Calculated properties

Calculations on Cs3Ag2O4 (#63) (compare: mixture) with PBE against the same mixture yield a formation energy from competing phases (GGA-PBE) of 33 meV atom⁻¹.
Calculations on Li2Cr2Si2O11 (#1) (compare: mixture) with PBE against the same mixture yield a formation energy from competing phases (GGA-PBE) of 13 meV atom⁻¹.